Calculated properties

Q: What does PET-OMat-S (machine-learned potential) give for HfTiW₄ (space group No. 216)?
A: The energy of formation is -0.05 eV/atom.

Task: estimate the PET-OMat-S (machine-learned potential) result for CuAg₃Au₃In₃ (space group No. 156).
Answer: shear modulus (Hill average) 14.36 GPa, Young's modulus (Hill average) 40.57 GPa, elastic constant C11 99.42 GPa, elastic constant C12 77.13 GPa, elastic constant C13 53.64 GPa and elastic constant C33 128.8 GPa

Task: estimate the DD-RSH-CAM result for CsYS2 (space group R3m).
Answer: calculated band gap 3.86 eV

Task: estimate the r2SCAN+rVV10 result for amorphous La39Si36Al25 oxide (remark: a learned potential made the glass).
Answer: density 4.351 g/cm³, Young's modulus 80.304 GPa, mean coordination of the cations 5.338, mean bond length 2.135 Å and formation energy -3.391 eV/atom

Task: estimate the DFT (r2SCAN) result for TiPd₂Pt (space group No. 63).
Answer: mean interband ε2 from 800 to 2500 nm 33

Task: estimate the DFT (r2SCAN) result for ErNiGa₄ (space group No. 63).
Answer: colour CIELAB (L*) 82, colour CIELAB (a*) 1, colour CIELAB (b*) 0.00 and colour CIELAB (C*) 1

Task: estimate the r2SCAN+U result for Ni₂InO₄ (space group No. 227).
Answer: states at the Fermi level 0.41 per eV per atom

Task: estimate the AM05 result for PtPd (space group I41/amd).
Answer: density of states within about 0.2 eV of the Fermi level 1.906 states/eV per atom, mean Fermi velocity 2.918 10⁵ m/s and energy relative to the CuPt type structure 14.40 meV/atom

Q: What does DFT-PBEsol give for In₄Ga₂N₅As (space group No. 156)?
A: The energy of formation is 0.01 eV/atom.

Q: What does vdW-DF-cx give for CuInSiS4 (space group I-4) (+1% biaxial strain in the (001) plane)?
A: The volume is 21.6 Å³/atom.

Task: estimate the r2SCAN+rVV10 result for BaCaCuSb2 (space group Cmc21).
Answer: states at Fermi level with spin-orbit coupling 0.51 per eV per atom

Q: What does DFT (r2SCAN) give for Rb₂GdScO₄ (space group No. 13)?
A: The largest atomic moment is 6.85 μB, the magnetisation is 0.00 T and the lead of parallel spins over the best other order is -2 meV per magnetic atom.